Computed values

Task: estimate the MACE-MPA-0 (machine-learned potential) result for RuCo (space group #12).
Answer: unit cell volume 98.77 Å³ and number of atoms in the cell 8

Q: What does r²SCAN give for Cu9Mg7Al9Te25 (space group #1)?
A: The unit cell volume (Z = 1) is 1453 Å³.

Q: What does r²SCAN give for Zr4Si7Ge (space group Cm)?
A: The unit cell volume is 406.7 Å³ and the number of atoms in the cell is 24.

Task: estimate the LDA result for RbVCrO6 (space group #74).
Answer: unit cell volume 451.7 Å³ and number of atoms in the cell 36

Task: estimate the PET-OMAD-S (machine-learned potential) result for AgCuAl2 (space group #47).
Answer: unit cell volume (4 atoms) 58.21 Å³ and volume per atom 14.55 Å³

Q: What does r²SCAN give for CaZn2Ti2O7 (space group #44)?
A: The unit cell volume is 282.5 Å³ and the number of atoms in the cell is 24.

Task: estimate the r²SCAN result for Sr2GeO4 (space group I4/mmm).
Answer: unit cell volume 181.6 Å³ and number of formula units Z 2

Q: What does Stillinger-Weber (force field) give for Cd2HgSeTe2 (space group #119)?
A: The unit cell volume is 380.4 Å³ and the number of atoms in the cell is 12.

Q: What does MACE-MPA-0 (machine-learned potential) give for NiMn3Te4 (space group C2/m)?
A: The unit cell volume is 352.3 Å³ and the number of formula units Z is 2.

Q: What does GGA-PBEsol give for InLi3O2 (space group #64)?
A: The unit cell volume (Z = 4) is 310.5 Å³.

Q: What does r²SCAN give for Pd36B7 (space group #5)?
A: The unit cell volume is 1195 Å³, the number of atoms in the cell is 86 and the volume per atom is 13.90 Å³.

Task: estimate the SevenNet-0 (machine-learned potential) result for ZnLaNi2As2 (space group #164).
Answer: unit cell volume 102.5 Å³ and number of atoms in the cell 6